| Crystal | Symmetry | Case | Theory | Remark | Formation energy per atom [eV/atom] |
|---|---|---|---|---|---|
| thiospinel NiRh₂S₄ | - | - | r²SCAN | - | -0.59 |
| Ba₃Al₆Ge₂O₁₆ | P1 | - | r²SCAN | - | -2.98 |
| V3Mo3Si2 | R32 | 1 + 1 superlattice | LDA | doubtful: it includes the strain energy of another functional's geometry | -0.53 |
| LaBi₂ | Cmcm | - | r2SCAN+rVV10 | - | -0.88 |
| RbNaAg₂Te₂ | P3̄m1 | - | r²SCAN | - | -0.72 |
| ZrCr2Al4 | I4/mmm | - | r²SCAN | - | -0.33 |
| CsRb₂LaI₆ | R3 | - | r2SCAN+rVV10 | - | -1.71 |
| Zr4CN3 | Pm-3m | - | r²SCAN | - | -1.74 |